Compound & Symmetry & Functional & Result \\
\hline
Ta$_{2}$PdSe$_{4}$S$_{2}$ & C2/m & r²SCAN+rVV10 & intraband plasma frequency 1.91 eV; √⟨v_F²⟩ 4.21 ×10⁵ m/s; ρ$_{0λ}$ product 61.8 ×10⁻¹⁶ Ω m²; minimum plasma frequency 0.38 eV; Drude plasma energy (maximum over directions) 3.12 eV; ρλ along the most favorable axis 24.5 ×10⁻¹⁶ Ω m² \\
Pt3ZnB (platinum zinc boride) & No. 166 & r²SCAN & intraband plasma frequency 3.59 eV; √⟨v_F²⟩ 6.35 ×10⁵ m/s; ρ$_{0λ}$ product 25.9 ×10⁻¹⁶ Ω m²; minimum plasma frequency 2.90 eV; Drude plasma energy (maximum over directions) 4.67 eV; ρλ along the most favorable axis 16.5 ×10⁻¹⁶ Ω m² \\
FeCoAlSi & F$\bar{4}$3m & r²SCAN & intraband plasma frequency 3.39 eV; √⟨v_F²⟩ 4.71 ×10⁵ m/s; ρ$_{0λ}$ product 23.5 ×10⁻¹⁶ Ω m² \\
CrAs & P6$_{3}$/mmc & r²SCAN & intraband plasma frequency 3.00 eV; √⟨v_F²⟩ 4.33 ×10⁵ m/s; ρ$_{0λ}$ product 31.5 ×10⁻¹⁶ Ω m²; minimum plasma frequency 2.71 eV; Drude plasma energy (maximum over directions) 3.50 eV; ρλ along the most favorable axis 22.6 ×10⁻¹⁶ Ω m² \\
CaLaSn$_{2}$ & Amm2 & r²SCAN & intraband plasma frequency 2.43 eV; √⟨v_F²⟩ 3.23 ×10⁵ m/s; ρ$_{0λ}$ product 29.3 ×10⁻¹⁶ Ω m²; minimum plasma frequency 1.38 eV; Drude plasma energy (maximum over directions) 3.45 eV; ρλ along the most favorable axis 15.9 ×10⁻¹⁶ Ω m² \\
Mg$_{2}$Cu$_{2}$Ga & Immm & r²SCAN & intraband plasma frequency 6.67 eV; √⟨v_F²⟩ 9.82 ×10⁵ m/s; ρ$_{0λ}$ product 11.5 ×10⁻¹⁶ Ω m²; minimum plasma frequency 5.04 eV; Drude plasma energy (maximum over directions) 7.97 eV; ρλ along the most favorable axis 8.66 ×10⁻¹⁶ Ω m² \\
Sc5Ir6Zn & Immm & r²SCAN & intraband plasma frequency 4.93 eV; √⟨v_F²⟩ 6.94 ×10⁵ m/s; ρ$_{0λ}$ product 15.4 ×10⁻¹⁶ Ω m²; minimum plasma frequency 4.74 eV; Drude plasma energy (maximum over directions) 5.22 eV; ρλ along the most favorable axis 14.3 ×10⁻¹⁶ Ω m² \\
LaRhCuSn2 & P4/nmm & r²SCAN & intraband plasma frequency 4.61 eV; √⟨v_F²⟩ 5.97 ×10⁵ m/s; ρ$_{0λ}$ product 14.6 ×10⁻¹⁶ Ω m²; minimum plasma frequency 3.53 eV; Drude plasma energy (maximum over directions) 5.07 eV; ρλ along the most favorable axis 12.4 ×10⁻¹⁶ Ω m² \\